{"formula": "tetragonal intermetallic CaAg2Au4", "sg": "I4/mmm", "xc": "the Boltzmann equation for a metal (r2SCAN, scaled by Ziman's formula, with PBEsol's spin-orbit correction)", "electrical resistivity due to phonon scattering at 77 K in the Ziman approximation, using r2SCAN with any correction for spin-orbit interaction [uOhm cm]": 2.79}
{"formula": "rhombohedral Sn2Te2Se", "sg": "R-3m", "xc": "the Boltzmann equation for a metal (r2SCAN, scaled by Ziman's formula, with PBEsol's spin-orbit correction)", "electrical resistivity due to phonon scattering at 77 K in the Ziman approximation, using r2SCAN with any correction for spin-orbit interaction [uOhm cm]": 25.94}
{"formula": "tetragonal ScHfN2 (scandium hafnium nitride)", "sg": "P4/mmm", "case": "spin-orbit: if heavy", "xc": "the Boltzmann equation for a metal (r2SCAN, scaled by Ziman's formula, with PBEsol's spin-orbit correction)", "electrical resistivity due to phonon scattering at 77 K in the Ziman approximation, using r2SCAN with any correction for spin-orbit interaction [uOhm cm]": 0.79}